Calculated properties

- SnSc₄S₂ (Cmcm, No. 63): r²SCAN interband ε2 (3 eV) 8.6, interband ε2 (5 eV) 7.8
- orthorhombic dicalcium silicide (001)/tetragonal Bi₂OS₂(001) interface: r2SCAN+rVV10 work of separation 1.08 J/m², shortest distance across 2.22 Å